r2SCAN+rVV10 predicts that CsBaAsS<sub>4</sub> (Pnma, #62) has a single-crystal elastic constant C11 of 32.8 GPa, a single-crystal elastic constant C12 of 9.6 GPa, a single-crystal elastic constant C13 of 25.4 GPa, a single-crystal elastic constant C22 of 54.6 GPa, a single-crystal elastic constant C23 of 13.4 GPa and a single-crystal elastic constant C33 of 40.6 GPa.

HSE06 gives Ag substituting for Ti (Ag<sub>Ti</sub>) in n = 2 Ruddlesden–Popper Sr<sub>3</sub>Ti<sub>2</sub>O<sub>7</sub> (25% Ag) (remark: doubtful: a missing or small moment may come from starting with too little spin, or none) a computed widest band gap in the vicinity of the Fermi level of 1.183 eV, a computed HOMO-LUMO gap of 0.000 eV, a total spin magnetic moment of the cell of 0.000 μ_B and a largest local spin magnetic moment μ<sub>spin</sub> of 0.001 μ_B. As measured, undoped Sr3Ti2O7 (layered perovskite, I4/mmm) has a band gap of 3.2 eV.